[a dielectric-dependent hybrid+SOC] Ba0.5Sr0.5ZrO3/Ba0.5Pb0.5TiO3 heterostructure, pseudomorphic on Ba0.5Ca0.5HfO3(001): hole barrier from the first layer into the second = -1.143 eV, theoretical first layer's gap = 5.555 eV, theoretical second layer's gap = 2.660 eV
[r2SCAN+rVV10] C18H12Cl2N2O in P-1: electron mass (at 8° from [111]) = 1.7 m_e, electron mass (at 24° from [1−11]) = 12 m_e, electron mass (at 18° from [11−1]) = 23 m_e
[DFT-HSE06] InTaO4 in I41md: theoretical band gap = 4.4 eV
[r2SCAN+rVV10] C8H3F2NO in P212121: electrons per atom (filled shells, N 2p) = 3.5, band centre from the valence band top (filled shells, N 2p) = -2.86 eV, electrons per atom (filled shells, F 2p) = 5.2, band centre from the valence band top (filled shells, F 2p) = -5.98 eV
[r2SCAN+rVV10] TiB (101) [Pnma] deposited on AgScSe2 (10-12) [P-3m1]: shortest distance across = 2.54 Å, interface dipole = -0.356 eV
[DFT-r2SCAN] RuB in P-6m2, (10-11) surface, ending in half a plane of B over Ru: mean surface energy = 3.00 J/m², mean tensile surface stress averaged over directions = 2.8 N/m
[r2SCAN with HSE06 band edges] IrPS in P213, Se incorporated on the S sublattice, in the growth that favours it most: formation energy with Fermi level in mid gap = 0.23 eV
[DFT-PBEsol] AgCu2AsSe4 in I-42m: lowest optical phonon at the zone centre (negative if imaginary) = 27.05 cm⁻¹, mean lattice thermal conductivity at 300 K = 1.426 W/(m K), lattice thermal conductivity across the c axis at 300 K = 1.555 W/(m K), mean lattice thermal conductivity at 300 K with a single isotope of each element = 1.430 W/(m K)